{"formula": "Sc2BiSe", "sg": "R-3m", "xc": "r2SCAN+rVV10, from the optical spectrum", "intraband plasma frequency [eV]": 3.70}
{"formula": "WTiN2", "sg": "P4/mmm, No. 123", "xc": "r2SCAN, from the optical spectrum", "intraband plasma frequency [eV]": 8.89}
{"formula": "Pb5Te2", "sg": "R-3m, No. 166", "xc": "r2SCAN, from the optical spectrum", "intraband plasma frequency [eV]": 2.38}